Computed values

compound & symmetry & theory & remark & highest zone-center phonon frequency [cm⁻¹] \\
\hline
BaRaCaTeO$_6$ & F-43m, #216 & r2SCAN & without LO-TO splitting & 728 \\
LuCuGa & P63/mmc & PBEsol & without LO-TO splitting & 229 \\